BaAgSb (P6₃/mmc) by PBEsol → S_298.15 142.89 J/(mol K)
ordered MgSi₀.₅Ge₀.₅O₃ (R3) by PBEsol → S_298.15 62.90 J/(mol K), direction-averaged n(0) 1.843, birefringence (ne − no) -0.077
Ta₃TiC₄ (P4/mmm) by PBEsol → S_298.15 148.08 J/(mol K)
ordered Cd₀.₅Hg₀.₅Se₀.₅Te₀.₅ (P3m1) by PBEsol → S_298.15 98.26 J/(mol K)
AlB2-type ScB₂, at p = 15 GPa by PBEsol → S_298.15 29.688 J/(mol K)
TaHfC₂ (P4/mmm) by PBEsol → S_298.15 79.12 J/(mol K)
gamma-MoC (P-6m2), at 10 GPa by PBEsol → S_298.15 25.04 J/(mol K) [expt.: MoC (phase not stated) at ambient pressure: standard entropy = 8.2 cal/(mol K) (298 K)]
TiMoN2 (P-6m2) by PBEsol → S_298.15 53.64 J/(mol K)
PtHg₂ (P4/mmm) by PET-OMAD-S (machine-learned potential) → S_298.15 152.58 J/(mol K)
CsYTe₂ (R3̄m) by PET-OMAD-S (machine-learned potential) → S_298.15 193.80 J/(mol K)
ordered Ga₀.₅Al₀.₅N (R3̄m) by PBEsol → S_298.15 29.42 J/(mol K)
stishovite (SiO₂) by PBEsol → S_298.15 25.272 J/(mol K) [expt.: standard entropy = 6.13 cal/(mol K) (stishovite, 298 K)]
SrGaSiH (P3m1) by PET-OMAD-S (machine-learned potential) → S_298.15 103.80 J/(mol K)
BGaP₂ (P4̄m2) by PBEsol → S_298.15 73.64 J/(mol K)
Ga₂NP (R3m) by PBEsol → S_298.15 91.00 J/(mol K)
Ti₂CN (P4/mmm) by PBEsol → S_298.15 52.68 J/(mol K)
Pb3STe2 (P-3m1) by PET-OMAD-S (machine-learned potential) → S_298.15 320.46 J/(mol K)
AlB2-type TaB2 (P6/mmm), at 9 GPa by PET-OMAD-S (machine-learned potential) → S_298.15 45.51 J/(mol K) [expt.: TaB2 (P6/mmm) at ambient pressure: standard entropy = 44.4 J/(mol K) (298 K)]
CdZnO2 (P3m1) by PBEsol → S_298.15 106.72 J/(mol K)
4H-Ag (P63/mmc) by PET-OMAD-S (machine-learned potential) → S_298.15 40.91 J/(mol K) [expt.: Ag (fcc, Fm-3m): standard entropy = 42.6 J/(mol K) (298 K)]
InBP₂ (P3m1) by PET-OMAD-S (machine-learned potential) → S_298.15 90.92 J/(mol K)
AgAlO2 (P63/mmc) by PET-OMAD-S (machine-learned potential) → S_298.15 73.00 J/(mol K)
AlB2-type NbB₂ (P6/mmm) by PBEsol → S_298.15 39.00 J/(mol K) [expt.: standard entropy = 37.7 J/(mol K) (298 K)]
AlB2-type VB₂ by PBEsol → S_298.15 30.72 J/(mol K) [expt.: standard entropy = 30.12 J/(mol K) (298.15 K)]
LuAu₂ (I4/mmm) by PET-OMAD-S (machine-learned potential) → S_298.15 146.70 J/(mol K)
SrAl₂Si₂ (P3̄m1) by PET-OMAD-S (machine-learned potential) → S_298.15 135.40 J/(mol K)
Pb₃Se₂Te (P3̄m1) by PBEsol → S_298.15 311.40 J/(mol K)
K4BeP2 (R-3m) by PBEsol → S_298.15 262.57 J/(mol K)
delafossite ScCuO2 (R-3m) by LDA → S_298.15 87.36 J/(mol K)
α-Ta₂C, at p = 3 GPa by PBEsol → S_298.15 71.28 J/(mol K) [expt.: Ta2C (P-3m1) at ambient pressure: standard entropy = 20.7 cal/(mol K) (298 K)]
CuIr (P-6m2) by PBEsol → S_298.15 72.36 J/(mol K)
TaGa₂ (P6/mmm) by PBEsol → S_298.15 113.40 J/(mol K)